Computed values

β-TiIr (Pm-3m, #221) was studied in vdW-DF3-opt1, where its unit cell volume equals 29.60 Å³, its number of atoms in the cell equals 2 and its volume per atom equals 14.80 Å³. Within PBEsol, W2CuRuIr2Rh2 (C222) is found to have a unit-cell volume (16 atoms) of 221.7 Å³ and a volume per atom of 13.85 Å³. InGaAsSb (Pmm2) was studied in PBEsol, where its volume of the unit cell (8 atoms) equals 227.0 Å³. Ga2S2Te (I41md) was studied in MACE-MPA-0+D3(BJ) (machine-learned potential), where its volume of the unit cell equals 513.6 Å³ and its number of formula units Z equals 4. common salt was studied in PBEsol, where its unit cell volume (8 atoms) equals 176.6 Å³. Within r2SCAN+D3(BJ), AuAlTeSe (Pmm2, #25) is found to have a volume of the conventional unit cell (4 atoms) of 99.21 Å³ and a volume per atom of 24.80 Å³. PtPdNi$_{2}$Ge$_{4}$ (Pm, #6) was studied in PBEsol, where its unit-cell volume (8 atoms) equals 116.8 Å³ and its volume per atom equals 14.60 Å³. Within r2SCAN, In$_{3}$Ga$_{2}$P$_{2}$As$_{3}$ (R3m, #160) is found to have a cell volume (hexagonal axes, 30 atoms) of 753.4 Å³. ZrMnIrGe (F-43m) was studied in r2SCAN, where its volume of the conventional unit cell equals 237.7 Å³ and its number of formula units Z equals 4. SbAlPAs (Cm) was studied in MACE-MPA-0 (machine-learned potential), where its unit cell volume equals 605.9 Å³ and its number of formula units Z equals 6. Within r2SCAN, LiClO4 (P-43m) is found to have a unit cell volume of 67.38 Å³ and a number of atoms in the cell of 6. Within r2SCAN+rVV10, Cd$_{2}$YBiO$_{6}$ (R3, #146) is found to have a volume of the conventional unit cell (hexagonal axes, 30 atoms) of 412.9 Å³.